Calculated properties

Formula; Space group; Theory; Result
Rb2TiI6; Fm-3m; r2SCAN+SOC; "energy separation of the spin-split valence bands 0.00 meV; spin-splitting parameter α of the valence band 0.00 eV Å; spin splitting of the conduction band 0.00 meV; conduction-band spin-splitting coefficient α 0.00 eV Å"
C₅H₅BO₄; #14; r2SCAN+SOC; "energy separation of the spin-split valence bands 0.00 meV; spin-splitting parameter α of the valence band 0.00 eV Å; spin splitting of the conduction band 0.00 meV; conduction-band spin-splitting coefficient α 0.00 eV Å"
CsRbSiSe3; C2/m; r2SCAN+SOC; "energy separation of the spin-split valence bands 0.00 meV; spin-splitting parameter α of the valence band 0.00 eV Å; spin splitting of the conduction band 0.00 meV; conduction-band spin-splitting coefficient α 0.00 eV Å"
C₃H₁₆N₆O₂S₃; #15; r2SCAN+SOC; "energy separation of the spin-split valence bands 0.00 meV; spin-splitting parameter α of the valence band 0.00 eV Å; spin splitting of the conduction band 0.00 meV; conduction-band spin-splitting coefficient α 0.00 eV Å"
C₁₉H₁₇Cl₂PPd; #2; r2SCAN+SOC; "energy separation of the spin-split valence bands 0.00 meV; spin-splitting parameter α of the valence band 0.00 eV Å; spin splitting of the conduction band 0.00 meV; conduction-band spin-splitting coefficient α 0.00 eV Å"
LiPbRhF₆; #163; r2SCAN+SOC; "energy separation of the spin-split valence bands 0.00 meV; spin-splitting parameter α of the valence band 0.00 eV Å; spin splitting of the conduction band 0.00 meV; conduction-band spin-splitting coefficient α 0.00 eV Å"
Ca₄Ta₂O₉; #165; r2SCAN+SOC; "energy separation of the spin-split valence bands 0.00 meV; spin-splitting parameter α of the valence band 0.00 eV Å; spin splitting of the conduction band 0.00 meV; conduction-band spin-splitting coefficient α 0.00 eV Å"
Rb₂ScInO₄; #164; r2SCAN+SOC; "energy separation of the spin-split valence bands 0.00 meV; spin-splitting parameter α of the valence band 0.00 eV Å; spin splitting of the conduction band 0.00 meV; conduction-band spin-splitting coefficient α 0.00 eV Å"
RbCeCl5; C2/c; r2SCAN+SOC; "energy separation of the spin-split valence bands 0.00 meV; spin-splitting parameter α of the valence band 0.00 eV Å; spin splitting of the conduction band 0.00 meV; conduction-band spin-splitting coefficient α 0.00 eV Å"
Cs4US5; I4; r2SCAN+SOC; "energy separation of the spin-split valence bands 0.00 meV; spin splitting of the conduction band 5 meV"
Rb2Li2SnO4; C2/m; r2SCAN+SOC; "energy separation of the spin-split valence bands 0.00 meV; spin-splitting parameter α of the valence band 0.00 eV Å; spin splitting of the conduction band 0.00 meV; conduction-band spin-splitting coefficient α 0.00 eV Å"
BaSr₃Ca₂Mo₂O₁₂; #160; r2SCAN+SOC; "energy separation of the spin-split valence bands 0.00 meV; spin splitting of the conduction band 0.00 meV"
Na₈SnSb₄; #227; r2SCAN+SOC; "energy separation of the spin-split valence bands 0.00 meV; spin-splitting parameter α of the valence band 0.00 eV Å; spin splitting of the conduction band 0.00 meV; conduction-band spin-splitting coefficient α 0.00 eV Å"
C₁₀H₁₀Li₂O₈S₂; #14; r2SCAN+SOC; "energy separation of the spin-split valence bands 0.00 meV; spin-splitting parameter α of the valence band 0.00 eV Å; spin splitting of the conduction band 0.00 meV; conduction-band spin-splitting coefficient α 0.00 eV Å"
ScPaTe4; P2/m; r2SCAN+SOC; "energy separation of the spin-split valence bands 0.00 meV; spin-splitting parameter α of the valence band 0.00 eV Å; spin splitting of the conduction band 0.00 meV; conduction-band spin-splitting coefficient α 0.00 eV Å"
CsRb2NpO5; Immm; r2SCAN+SOC; "energy separation of the spin-split valence bands 0.00 meV; spin-splitting parameter α of the valence band 0.00 eV Å; spin splitting of the conduction band 0.00 meV; conduction-band spin-splitting coefficient α 0.00 eV Å"
BaSb2Se4; Cmcm; r2SCAN+SOC; "energy separation of the spin-split valence bands 0.00 meV; spin-splitting parameter α of the valence band 0.00 eV Å; spin splitting of the conduction band 0.00 meV; conduction-band spin-splitting coefficient α 0.00 eV Å"
C₁₀H₁₂ClNO₃S; #2; r2SCAN+SOC; "energy separation of the spin-split valence bands 0.00 meV; spin-splitting parameter α of the valence band 0.00 eV Å; spin splitting of the conduction band 0.00 meV; conduction-band spin-splitting coefficient α 0.00 eV Å"
CaLaB₅O₁₀; #14; r2SCAN+SOC; "energy separation of the spin-split valence bands 0.00 meV; spin-splitting parameter α of the valence band 0.00 eV Å; spin splitting of the conduction band 0.00 meV; conduction-band spin-splitting coefficient α 0.00 eV Å"
LaCuZr₂N₄; #63; r2SCAN+SOC; "energy separation of the spin-split valence bands 0.00 meV; spin-splitting parameter α of the valence band 0.00 eV Å; spin splitting of the conduction band 0.00 meV; conduction-band spin-splitting coefficient α 0.00 eV Å"
ZnAsF₅; #15; r2SCAN+SOC; "energy separation of the spin-split valence bands 0.00 meV; spin-splitting parameter α of the valence band 0.00 eV Å; spin splitting of the conduction band 0.00 meV; conduction-band spin-splitting coefficient α 0.00 eV Å"
Fr₃Cl₂F; #164; r2SCAN+SOC; "energy separation of the spin-split valence bands 0.00 meV; spin-splitting parameter α of the valence band 0.00 eV Å; spin splitting of the conduction band 0.00 meV; conduction-band spin-splitting coefficient α 0.00 eV Å"
Na₂BaAs₄; #15; r2SCAN+SOC; "energy separation of the spin-split valence bands 0.00 meV; spin-splitting parameter α of the valence band 0.00 eV Å; spin splitting of the conduction band 0.00 meV; conduction-band spin-splitting coefficient α 0.00 eV Å"
SrRe2O8; P-3m1; r2SCAN+SOC; "energy separation of the spin-split valence bands 0.00 meV; spin-splitting parameter α of the valence band 0.00 eV Å; spin splitting of the conduction band 0.00 meV; conduction-band spin-splitting coefficient α 0.00 eV Å"
PbBAsO5; P31; r2SCAN+SOC; "energy separation of the spin-split valence bands 3 meV; spin splitting of the conduction band 8 meV; conduction-band spin-splitting coefficient α 0.20 eV Å"
TlF₃; #62; r2SCAN+SOC; "energy separation of the spin-split valence bands 0.00 meV; spin-splitting parameter α of the valence band 0.00 eV Å; spin splitting of the conduction band 0.00 meV; conduction-band spin-splitting coefficient α 0.00 eV Å"
CaPbMo₂O₈; #164; r2SCAN+SOC; "energy separation of the spin-split valence bands 0.00 meV; spin-splitting parameter α of the valence band 0.00 eV Å; spin splitting of the conduction band 0.00 meV; conduction-band spin-splitting coefficient α 0.00 eV Å"
Tl₈HfMo₆O₂₄; #12; r2SCAN+SOC; "energy separation of the spin-split valence bands 0.00 meV; spin-splitting parameter α of the valence band 0.00 eV Å; spin splitting of the conduction band 0.00 meV; conduction-band spin-splitting coefficient α 0.00 eV Å"
BiZn₂ScO₆; #146; r2SCAN+SOC; "energy separation of the spin-split valence bands 5 meV; spin splitting of the conduction band 0.00 meV"
C₁₄H₂₈Li₄O₂₀; #2; r2SCAN+SOC; "energy separation of the spin-split valence bands 0.00 meV; spin-splitting parameter α of the valence band 0.00 eV Å; spin splitting of the conduction band 0.00 meV; conduction-band spin-splitting coefficient α 0.00 eV Å"
CsPaH₂Br₈; #2; r2SCAN+SOC; "energy separation of the spin-split valence bands 0.00 meV; spin-splitting parameter α of the valence band 0.00 eV Å; spin splitting of the conduction band 0.00 meV; conduction-band spin-splitting coefficient α 0.00 eV Å"
AgBi₃O₄Cl₂; #38; r2SCAN+SOC; "energy separation of the spin-split valence bands 75 meV; spin-splitting parameter α of the valence band 0.30 eV Å; spin splitting of the conduction band 190 meV; conduction-band spin-splitting coefficient α 1.3 eV Å"